Computed values

1. tetragonal B₂Mn₂Rh₅Zn (P4/mbm, No. 127): r2SCAN meta-GGA electric field gradient (EFG) Vzz at manganese nuclei -1.64 ×10²¹ V/m², EFG asymmetry parameter η at the Mn site 0.45, size of the Mn NMR quadrupolar coupling CQ 13.1 MHz, highest zero-field quadrupole resonance frequency of the Mn nuclei 3.80 MHz, electric field gradient (EFG) Vzz at zinc nuclei 0.04 ×10²¹ V/m², electric field gradient (EFG) Vzz at boron nuclei 0.43 ×10²¹ V/m²